Calculations on C₂₄H₂₄CuN₆O₁₄S₂ (P1̄, No. 2) with DFT-HSE06 yield a max abs(m) in Cu atomic spheres of 0.72 μB. With r²SCAN+rVV10 with HSE06 band edges, we obtain for Se-site N (N(Se)) in GeSeS (P2₁/c, No. 14) a PL band width W(300 K) for electron capture by the 0 state of 0.40 eV. Calculations on HfLaO₂N (I2₁2₁2₁, No. 24) with DFT-HSE06 yield an ε_inf of 5.41, a refractive index of 2.33, a birefringence Δn of 0.128, a reflectance R (hν < Eg) of 0.159 and an electronic polarisability of 9.89 Å³ per formula unit. With DFT-r2SCAN, we obtain for Ga₂Pd₈Mn (C2/m, No. 12) an absolute value of the nuclear quadrupole coupling constant of gallium of 14.5 MHz and a highest pure quadrupole resonance frequency of gallium of 7.89 MHz. With DFT-r2SCAN, we obtain for interstitial Na (Naᵢ) in MgB₇ (Imma, No. 74) (remark: with one Mg atom pushed out of its site) a relaxation volume of one Na interstitial of 14.0 Å3. Calculations on C₈H₅NO₆ (C2/c, No. 15) with r²SCAN+rVV10 yield a mean Bader charge on carbon atoms of 0.46 e, a mean Bader charge on hydrogen atoms of 0.34 e, a mean Bader charge on oxygen atoms of -0.97 e and a mean Bader charge on nitrogen atoms of 0.45 e. With DFT-r2SCAN, we obtain for the (111) surface of YbNi4Cd (F-43m) (ending in Cd over Ni) an electron work function of 4.44 eV. With DFT-r2SCAN, we obtain for InPt₆Ba₂As (R3̄m, No. 166) a D(EF) of 0.48 per eV per atom. Calculations on BaMn2As2 (I4/mmm) (on the r2SCAN structure) with r²SCAN0 yield a calculated direct band gap of 2.21 eV. Calculations on the tetragonal Ni₃P(110)/tetragonal NbP(001) interface with r²SCAN+rVV10 yield a minimum interfacial distance of 2.33 angstrom. With DFT-r2SCAN, we obtain for GaZn₂SiAs₄ (I4̄2m, No. 121) a Zn 3d partial density of states at the Fermi level per eV per Zn atom of 0.041, a Ga 4s partial density of states at the Fermi level per eV per Ga atom of 0.004, a Ga 4p partial density of states at the Fermi level per eV per Ga atom of 0.041, a Si 3p partial density of states at the Fermi level per eV per Si atom of 0.038, an As 4s partial density of states at the Fermi level per eV per As atom of 0.006 and an As 4p partial density of states at the Fermi level per eV per As atom of 0.63. Calculations on LiU3O8 (Amm2) with r²SCAN+U yield a Li-site Vzz of -0.055 ×10²¹ V/m², a Li quadrupolar asymmetry parameter ηQ of 0.09, an absolute value of the nuclear quadrupole coupling constant of lithium of 0.053 MHz and a highest pure quadrupole resonance frequency of lithium of 0.027 MHz. With r²SCAN+rVV10, we obtain for CeHCl2 (P63/mmc) an occupied Cl 3p band center relative to the valence band maximum of -4.33 eV. With r²SCANh, we obtain for Al₂O₃ (R3̄, No. 148) a calculated smallest direct gap of 7.843 eV. In experiments on Al2O3 (corundum, R-3c), the band gap is 9.1 eV (300 K, normal-incidence specular reflectance). With r²SCAN+rVV10, we obtain for CdCsIBr₂ (P2₁/m, No. 11) an atomic volume of 38.6 A^3/atom. With DFT-r2SCAN, we obtain for Cu₂IrSc₃ (P3̄m1, No. 164) a Sc 3d PDOS per atom integrated over occupied states of 1.9, a normalized first moment of the occupied Sc 3d projected density of states about EF of -2.29 eV, an Ir 5d PDOS per atom integrated over occupied states of 8.1, a normalized first moment of the occupied Ir 5d projected density of states about EF of -2.98 eV, a Cu 3d PDOS per atom integrated over occupied states of 9.7 and a normalized first moment of the occupied Cu 3d projected density of states about EF of -3.34 eV. Calculations on the (010) surface of Ga2Al3As5 (Cm) (6.0 Å film) with vdW-DF3-opt2 yield an E_vac − E_VBM of 5.42 eV. Calculations on holes in CdBeGe₂As₄ (I4̄, No. 82) with r²SCAN + spin-orbit coupling (remark: The undoped crystal's own electrons and holes change the coefficient by 10 μV/K or more up to 10¹⁸ per cm³ at 600 K and up to 10¹⁹ at 900 K, and the second set's often at heavier doping and lower temperature too. Those values hang on the gap, and on giving electrons and holes the same relaxation time. r2SCAN usually makes a gap too narrow. HSE06 gives these bands a gap of 0.91 eV) yield a 900 K Seebeck coefficient when doped to 1e+18 carriers per cubic centimeter of 57 μV K⁻¹, a 900 K Seebeck coefficient when doped to 1e+19 carriers per cubic centimeter of 396 μV K⁻¹, a 900 K Seebeck coefficient when doped to 1e+20 carriers per cubic centimeter of 252 μV K⁻¹ and a 900 K Seebeck coefficient when doped to 1e+21 carriers per cubic centimeter of 116 μV K⁻¹. With r²SCAN+rVV10, we obtain for RbTlSb (C2/m) a D(EF) of 0.16 per eV per atom. With r²SCAN+U, we obtain for RuGaFeO₆ (P3̄1c, No. 163) a vibrational free energy at 50 K of 69 meV per atom, a vibrational free energy at 100 K of 68 meV per atom, a vibrational free energy at 200 K of 60 meV per atom, a vibrational free energy at 298 K of 46 meV per atom, a vibrational free energy at 600 K of -34 meV per atom and a vibrational free energy at 1000 K of -195 meV per atom. With r²SCAN+rVV10, we obtain for Sn₄Te₂SeS (P2/m, No. 10) a Q_LSP (−ε′/ε″) at 633 nm of 0.04, a solar energy absorption of an opaque layer of 36 %, a light transmittance τv of a 10 nm layer of 10 %, a width of the hyperbolic frequency range of 0.00 eV and an average interband contribution to Im(ε) in the 800–2500 nm range of 27. With r²SCAN+rVV10, we obtain for amorphous Hf94Si6 oxide (remark: a learned potential made the glass) a mass density ρm of 8.939 g cm⁻³, a Young's modulus of elasticity of 131.929 GPa, an average cation coordination of 6.172, an average bond distance of 2.082 angstrom and a formation energy relative to the pure elements of -3.665 eV atom⁻¹. Calculations on Ni₄Co₄Fe (I4/mmm, No. 139) with DFT-r2SCAN yield a magnetic moment of 1.42 μ_B/atom. With r²SCAN+rVV10, we obtain for a neutral Ta vacancy in TaS3 (C2/m) (site 4i at 0.15 0 0.45, Ta-rich) a formation energy of 5.12 eV.